At the PET-MAD-S 1.6 (machine-learned potential) level, GeSi2 [P3m1] shows a cell volume (Z = 2) of 125.8 Å³.
At the PBEsol level, TiRu3 [I4/mmm] shows a unit cell volume of 110.5 Å³, a number of formula units Z of 2 and a volume per atom of 13.82 Å³.
At the r2SCAN level, Rb2NiAs2 [Cmcm] shows a volume of the conventional unit cell (20 atoms) of 581.0 Å³.
At the r2SCAN level, manganous oxide [Cmc2_1] shows a cell volume V of 102.7 Å³ and a number of formula units Z of 4.
At the PBEsol level, Al2NP [P4/mmm] shows a unit cell volume (Z = 1) of 49.71 Å³ and a volume per atom of 12.43 Å³.
According to r2SCAN, TiNbAs [Pnma] has a volume of the conventional unit cell (Z = 4) of 200.2 Å³ and a volume per atom of 16.68 Å³.
At the PBEsol level, AlB2-type chromium diboride shows a unit cell volume (Z = 1) of 22.16 Å³ and a volume per atom of 7.386 Å³.
At the vdW-DF-C09 level, Ag2InN2I [I-4m2] shows a conventional cell volume of 211.2 Å³ and a number of formula units Z of 2.
According to LDA, AuGa5 [P-62m] has a volume of the unit cell of 103.0 Å³ and a number of atoms in the cell of 6.
At the r2SCAN+rVV10 level, W4ReMo3Sn4 [Amm2] shows a cell volume (Z = 2) of 441.0 Å³.
At the MACE-MPA-0+D3(BJ) (machine-learned potential) level, Al8C2S7O [Cm] shows a conventional cell volume of 656.8 Å³ and a number of atoms in the cell of 36.
At the PBEsol level, Fe2SSe [P-6m2] shows a conventional cell volume of 50.71 Å³ and a number of formula units Z of 1.
At the SCAN level, KNaNb2S6 [Pmm2] (remark: doubtful: it relaxed to a cell whose proportions differ from the given one's by over 8%) shows a conventional cell volume of 245.2 Å³, a number of formula units Z of 1 and a volume per atom of 24.52 Å³.
According to PBE+D3(BJ), In4Se3S [Pmn2_1] has a unit cell volume of 460.1 Å³, a number of formula units Z of 2 and a volume per atom of 28.75 Å³.
At the r2SCAN level, Hg6S2Se3Te [Pm] shows a unit cell volume of 352.7 Å³ and a number of atoms in the cell of 12.
At the PET-OMat-S (machine-learned potential) level, Ti4InAs3 [P6_3/mmc] shows a volume of the conventional unit cell of 297.6 Å³, a number of atoms in the cell of 16 and a volume per atom of 18.60 Å³.